{"compound": "CaSeO4", "space_group": "P21/c", "method": "r2SCAN meta-GGA", "effective mass of holes in the a direction [m₀]": 4.4, "effective hole mass parallel to b [m₀]": 26, "mh* (⊥ ab plane) [m₀]": 40}